DFT results

We ran r2SCAN+rVV10 on La4SnTe3 (space group I4/mmm) and found that its E_above_hull is 0.0 meV/atom, its cohesive energy of the solid is 5.16 eV/atom, its density of states at the Fermi level is 0.45 per eV per atom, its γ_bare is 8.40 mJ/(mol K²), its ρ is 6.41 g/cm3 and its formation energy E_f calculated with spin–orbit coupling (SOC) is -1.670 eV/atom.
When tetragonal LaIr4Ge6 (space group I-42m, no. 121) is calculated with DFT (r2SCAN), the E_above_hull is 32 meV/atom, the cohesive energy of the solid is 5.60 eV/atom, the density of states at the Fermi level is 0.20 per eV per atom, the γ_bare is 5.3 mJ/(mol K²), the ρ is 11.15 g/cm3 and the formation energy E_f calculated with spin–orbit coupling (SOC) is -0.516 eV/atom.
When cubic PtZnSn (space group F-43m, no. 216) is calculated with DFT (r2SCAN), the E_above_hull is 8 meV/atom, the cohesive energy of the solid is 3.96 eV/atom, the density of states at the Fermi level is 0.36 per eV per atom, the γ_bare is 2.58 mJ/(mol K²), the ρ is 10.75 g/cm3 and the formation energy E_f calculated with spin–orbit coupling (SOC) is -0.474 eV/atom.
When tetragonal FeNi9Ge2 (space group P4/mmm, no. 123) is calculated with DFT (r2SCAN), the E_above_hull is 12 meV/atom, the cohesive energy of the solid is 4.72 eV/atom, the density of states at the Fermi level is 0.44 per eV per atom, the γ_bare is 12.5 mJ/(mol K²) and the ρ is 9.18 g/cm3.